Computed values

## tetragonal Zr<sub>2</sub>Ni(101) on a rhombohedral LiTaO<sub>3</sub>(11-20) substrate
r²SCAN+rVV10 results
remark: this method failed a lab check: work of separation
work of separation: 2.28 J/m²

## orthorhombic Ag<sub>3</sub>Sn(100)/orthorhombic AlGaN<sub>2</sub>(010) [wurtzite (10-10)]
r²SCAN+rVV10 with HSE06 band edges results
remark: this method failed a lab check: a barrier's change between two metals on one substrate
electron barrier: 2.14 eV
hole barrier: 2.25 eV

## Cmc21 Bi2SiO5(100) on F-43m GaAs(110)
r²SCAN+rVV10 results
shortest distance across: 1.88 Å

## Ni-Pt-Cu compound Ni<sub>3</sub>Pt<sub>12</sub>Cu (P4/mmm)
DFT (r2SCAN) results
net moment: 0.00 μB/atom